Computed values

According to HISS, VFe4AlSi2 in R-3m (-2.25% biaxial strain in the (10-10) plane, other dimensions held) has a lowest zone-centre optic mode frequency (negative when imaginary) of 251.6 cm-1.

At the HSE06 level, hcp cadmium metal in P63/mmc (at 6 GPa) (remark: doubtful: the k-mesh, or the interpolation on it, may be too coarse) shows a lowest zone-centre optic mode frequency (negative when imaginary) of 63.72 cm-1.

At the PET-OMat-S (machine-learned potential) level, Y4ZnSi3 in P4/mmm shows a lowest zone-centre optic mode frequency (negative when imaginary) of 69.62 cm-1.

According to PET-OMAD-S (machine-learned potential), Hf3TiSe8 in C2/m has a lowest zone-centre optic mode frequency (negative when imaginary) of 41.79 cm-1.

At the PET-OMat-S (machine-learned potential) level, Tl2S in P-3m1 (on the lattice of Tl2Se) shows a lowest zone-centre optic mode frequency (negative when imaginary) of 37.40 cm-1.

According to r²SCAN, wolframite-type gallium tantalate (+0.5% uniaxial strain along [100]) has a lowest zone-centre optic mode frequency (negative when imaginary) of 115.9 cm-1, a mean clamped-ion dielectric constant of 4.625 and a static refractive index n(0) averaged over directions of 2.151.

According to PBEsol, Sn2Si3Ge3 in Pm (-1% uniaxial strain along [001]) has a lowest zone-centre optic mode frequency (negative when imaginary) of 40.75 cm-1.

At the r²SCAN level, Al3GaS4Te2 in Cm shows a lowest zone-centre optic mode frequency (negative when imaginary) of 39.25 cm-1.

At the HSE06 level, SnHgZn3S3Te2 in Cm shows a lowest zone-centre optic mode frequency (negative when imaginary) of 23.12 cm-1.

According to SOGGA, Ta3In in P4/mmm has a lowest zone-centre optic mode frequency (negative when imaginary) of 114.0 cm-1.

At the PET-OMat-S (machine-learned potential) level, KLi2Sb in Fm-3m shows a lowest zone-centre optic mode frequency (negative when imaginary) of 115.8 cm-1.

According to PET-OMat-S (machine-learned potential), CaSc3N in Pm-3m has a lowest zone-centre optic mode frequency (negative when imaginary) of 153.9 cm-1.

According to PBEsol, Sc4LiCu2Zn in R-3m has a lowest zone-centre optic mode frequency (negative when imaginary) of 78.88 cm-1.

At the PET-OMat-S (machine-learned potential) level, PdAu2In in P4/mmm shows a lowest zone-centre optic mode frequency (negative when imaginary) of 65.28 cm-1.

At the PET-OMat-S (machine-learned potential) level, La2Cu2GeSn in P-6m2 shows a lowest zone-centre optic mode frequency (negative when imaginary) of -30.28 cm-1.

At the r²SCAN level, NbPtNi4 in F-43m shows a lowest zone-centre optic mode frequency (negative when imaginary) of 128.3 cm-1.